Ca8AsP3I4 in No. 166, vacant Ca site, multiplicity 6, Wyckoff letter c, fractional position 0, 0, 0.27 / r²SCAN+rVV10 with HSE06 band edges / ZPL energy for electron capture by the -1 charge state 1.17 eV / relaxation energy for electron capture in charge state -1 0.34 eV / mean energy of the phonons coupled to electron capture by a center of charge -1 27 meV / lower bound to the Huang-Rhys S factor for electron capture at a centre in charge state -1 12.5 / classical barrier for nonradiative electron capture in the -1 charge state 0.49 eV / free-to-bound emission peak (radiative electron capture, initial q = -1) 0.82 eV
Ag2ZnSiS4 in No. 7, F substituting for S, Wyckoff position 2a (0.82, 0.34, 0.72) / r²SCAN with HSE06 band edges / zero-phonon transition energy for hole capture by the q = -1 defect 2.08 eV / relaxation energy E_rel (hole capture, initial charge -1) 1.05 eV / vertical emission energy for radiative hole capture by the -1 state 1.03 eV / 300 K emission peak width (FWHM) for capture of a VBM hole by the -1 charge state 0.56 eV
V2O5 in C2/m, S on O's site, site 4i at 0.15 0 0.48 / r²SCAN+rVV10 with HSE06 band edges (remark: further charges may be stable) / zero-phonon transition energy for hole capture by the q = +2 defect 1.94 eV / relaxation energy E_rel (hole capture, initial charge +2) 0.86 eV / average vibrational quantum for hole capture by a center of charge +2 67 meV / lower bound on the Huang–Rhys factor S for hole capture in charge state +2 12.9 / classical energy barrier for hole capture by multiphonon emission at charge +2 0.34 eV / vertical emission energy for radiative hole capture by the +2 state 1.08 eV
double perovskite Ba2MgWO6 in Fm-3m, Mg on Ba's site / r²SCAN with HSE06 band edges / ZPL energy for electron capture by the +1 charge state 3.66 eV / relaxation energy for electron capture in charge state +1 1.17 eV / free-to-bound emission peak (radiative electron capture, initial q = +1) 2.49 eV / spectral width of the emission at room temperature (e⁻ capture, initial q = +1) 0.66 eV